Simulation summary

## CoAl(BO3)2 in R-3
r2SCAN+U results
unit cell volume (hexagonal axes, Z = 3): 236.7 Å³

## TlAu(SeO4)2 in C2/m
r2SCAN+rVV10 results
cell volume V: 356.9 Å³
number of atoms in the cell: 24

## CuHgTlTe3 in Cm
r²SCAN results
unit cell volume (12 atoms): 392.9 Å³

## PdPbBi in I4mm
r²SCAN results
cell volume: 152.2 Å³
number of formula units Z: 2

## ScZn3 in Fm-3m
HSE06 results
unit-cell volume (Z = 4): 259.5 Å³
volume per atom: 16.22 Å³

## KScHf2O6 in P4/mmm
PBEsol results
unit-cell volume (10 atoms): 130.1 Å³

## Zr6NbRh5 in Immm
r²SCAN results
volume of the conventional unit cell: 429.8 Å³
number of atoms in the cell: 24

## SnPtTe4 in Imma
PBEsol results
unit cell volume (24 atoms): 728.0 Å³
volume per atom: 30.33 Å³

## Ag2GeSe2Te in Cmc21
PBEsol results
cell volume V (24 atoms): 640.6 Å³
volume per atom: 26.69 Å³

## chalcopyrite AgInS2 in I-42d
SevenNet-0 (machine-learned potential) results
conventional cell volume (16 atoms): 405.8 Å³

## CsCa(OH)3 in P1
r2SCAN+rVV10 results
volume of the conventional unit cell (Z = 1): 104.7 Å³

## YAu2Zn in Fm-3m
r²SCAN results
cell volume V: 311.7 Å³
number of atoms in the cell: 16
volume per atom: 19.48 Å³

## Ti2VWSi8 in C222
CHGNet 0.3.0 (machine-learned potential) results
unit cell volume (24 atoms): 325.4 Å³
volume per atom: 13.56 Å³

## GaTeBr in Pnma
HSE06+D3 results
unit cell volume (12 atoms): 368.0 Å³

## Ti2MoRu in Fm-3m
LDA results
unit cell volume (Z = 4): 228.2 Å³
volume per atom: 14.26 Å³

## ScPdNiGa in F-43m
r²SCAN results
unit cell volume (Z = 4): 236.7 Å³